[r²SCAN] NaNO2 (Imm2, #44): powder d_eff = 3.08 pm/V, maximum SHG coefficient d for parallel pump and harmonic polarizations = 5.13 pm/V, Miller's delta = 1.833 pm/V
[r²SCAN] MgZn2O3 (Imm2, #44): powder d_eff = 4.58 pm/V, maximum SHG coefficient d for parallel pump and harmonic polarizations = 6.58 pm/V, Miller's delta = 0.234 pm/V
[r²SCAN] K2Zn2Si8O19 (C2): powder d_eff = 0.21 pm/V, maximum SHG coefficient d for parallel pump and harmonic polarizations = 0.32 pm/V, Miller's delta = 0.065 pm/V
[r²SCAN] Zn3SeS2 (Cc, #9): powder d_eff = 11.2 pm/V, maximum SHG coefficient d for parallel pump and harmonic polarizations = 15.3 pm/V, Miller's delta = 0.104 pm/V
[r²SCAN] Ag3TaSe3S (R3m, #160): powder d_eff = 3.28 pm/V, maximum SHG coefficient d for parallel pump and harmonic polarizations = 4.25 pm/V, Miller's delta = 0.050 pm/V
[r²SCAN] Ag2Al2Se3S (C2, #5): powder d_eff = 7.53 pm/V, maximum SHG coefficient d for parallel pump and harmonic polarizations = 10.6 pm/V, Miller's delta = 0.064 pm/V
[r²SCAN] ordered ZnTe0.5S0.5 (P-4m2, #115): powder d_eff = 19.5 pm/V, maximum SHG coefficient d for parallel pump and harmonic polarizations = 26.7 pm/V, Miller's delta = 0.104 pm/V
[r²SCAN] AgI (F-43m, #216): powder d_eff = 4.79 pm/V, maximum SHG coefficient d for parallel pump and harmonic polarizations = 6.54 pm/V, refractive index = 2.171, Miller's delta = 0.094 pm/V [experiment: refractive index 2.22 (sphalerite, at 589 nm)]
[r²SCAN] Bi7O5F11 (C2, #5): powder d_eff = 0.66 pm/V, maximum SHG coefficient d for parallel pump and harmonic polarizations = 0.97 pm/V, Miller's delta = 0.026 pm/V
[r²SCAN] Zr2TiPt4Sb4 (I-42m, #121): powder d_eff = 96.4 pm/V, maximum SHG coefficient d for parallel pump and harmonic polarizations = 132 pm/V, Miller's delta = 0.025 pm/V
[r²SCAN] GeF2 (P2_12_12_1, #19): powder d_eff = 0.20 pm/V, maximum SHG coefficient d for parallel pump and harmonic polarizations = 0.28 pm/V, Miller's delta = 0.024 pm/V
[r²SCAN] Y2TeO6 (P2_12_12_1, #19): powder d_eff = 0.04 pm/V, maximum SHG coefficient d for parallel pump and harmonic polarizations = 0.06 pm/V, Miller's delta = 0.002 pm/V
[r²SCAN] NaZn(CO3)(OH) (Pc): powder d_eff = 1.26 pm/V, maximum SHG coefficient d for parallel pump and harmonic polarizations = 1.89 pm/V, Miller's delta = 0.320 pm/V
[r²SCAN] TeSO4 (Cc): powder d_eff = 5.69 pm/V, maximum SHG coefficient d for parallel pump and harmonic polarizations = 10.6 pm/V, Miller's delta = 0.220 pm/V
[r²SCAN] MgCd4Se5 (R3m): powder d_eff = 20.4 pm/V, maximum SHG coefficient d for parallel pump and harmonic polarizations = 28.5 pm/V, Miller's delta = 0.168 pm/V
[r²SCAN] Zn4TeSe3 (P-43m): powder d_eff = 23.2 pm/V, maximum SHG coefficient d for parallel pump and harmonic polarizations = 31.6 pm/V, refractive index = 2.609, Miller's delta = 0.118 pm/V
[r²SCAN] YAl7N8 (Cm, #8): powder d_eff = 3.33 pm/V, maximum SHG coefficient d for parallel pump and harmonic polarizations = 5.20 pm/V, Miller's delta = 0.070 pm/V
[r²SCAN] Sc3AlO6 (Cmc2_1, #36): powder d_eff = 1.07 pm/V, maximum SHG coefficient d for parallel pump and harmonic polarizations = 2.19 pm/V, Miller's delta = 0.033 pm/V
[r²SCAN] Zn3WN4 (I-42m, #121): powder d_eff = 18.9 pm/V, maximum SHG coefficient d for parallel pump and harmonic polarizations = 25.8 pm/V, Miller's delta = 0.116 pm/V